Experimentally, MgAu (Pm-3m) has a heat capacity of 49.8 J/(mol K) (290 to 373 K, mean over 17-100 C).
Task: estimate the PET-OMAD-S (machine-learned potential) result for B2 MgAu (space group Pm-3m).
Answer: average linear thermal expansion coefficient at 300 K 21.18 10⁻⁶/K, Grüneisen constant γ at 300 K 2.391, C_p(300 K) 49.36 J/(mol K) and S(298.15 K) 80.42 J/(mol K)